{"compound": "Na3MoO4Br", "space_group": "No. 129", "method": "r²SCAN+U", "total spin moment per formula unit [μB]": 0.00}
{"compound": "MgMn5S8", "space_group": "No. 119", "method": "DFT (r2SCAN)", "total spin moment per formula unit [μB]": 4.72}
{"compound": "LaHfO", "space_group": "No. 51", "method": "r²SCAN+rVV10", "total spin moment per formula unit [μB]": 0.00}
{"compound": "Fe2Rh", "space_group": "No. 227", "method": "r²SCAN+SOC", "remark": "another spin order may be lower", "total spin moment per formula unit [μB]": 6.47}
{"compound": "Ta6CrGa", "space_group": "No. 200", "method": "DFT-PBEsol", "remark": "another spin order may be lower", "total spin moment per formula unit [μB]": 0.71}
{"compound": "Li5ZrTaO7", "space_group": "No. 12", "method": "hybrid DFT (HSE06)", "total spin moment per formula unit [μB]": 0.00}
{"compound": "V4Mn5Os", "space_group": "No. 65", "method": "DFT-PBEsol", "remark": "another spin order may be lower", "total spin moment per formula unit [μB]": 2.09}
{"compound": "Sc2TcH2", "space_group": "I4/mmm", "method": "DFT (r2SCAN)", "total spin moment per formula unit [μB]": 0.00}
{"compound": "MoPO5", "space_group": "No. 15", "method": "SCAN0", "remark": "another spin order may be lower", "total spin moment per formula unit [μB]": 1.00}
{"compound": "GdOI", "space_group": "No. 166", "method": "r²SCAN+rVV10", "total spin moment per formula unit [μB]": 0.00}
{"compound": "CsCrF4", "space_group": "No. 189", "method": "r²SCAN+rVV10", "total spin moment per formula unit [μB]": 0.00}
{"compound": "LaUO4", "space_group": "I41/amd", "method": "DFT (r2SCAN)", "total spin moment per formula unit [μB]": 1.00}
{"compound": "ScRhGe", "space_group": "No. 62", "method": "DFT (r2SCAN)", "total spin moment per formula unit [μB]": 0.00}
{"compound": "hexagonal perovskite rubidium nickel trichloride", "method": "PW91", "remark": "other calculations of this phase find no net moment", "total spin moment per formula unit [μB]": 2.0}
{"compound": "KAg4F7", "space_group": "Cm", "method": "DFT (r2SCAN)", "total spin moment per formula unit [μB]": 0.00}
{"compound": "Li2Ba2AcN3", "space_group": "No. 156", "method": "rev-vdW-DF2", "total spin moment per formula unit [μB]": 0.00}